Task: estimate the Stillinger-Weber (force field) result for Zn2SeTe [#115].
Answer: cell volume 102.6 Å³ and number of formula units Z 1

Q: What does PET-OMat-S (machine-learned potential) give for Pt4K2SeS5 [#8]?
A: The cell volume (24 atoms) is 585.7 Å³ and the volume per atom is 24.41 Å³.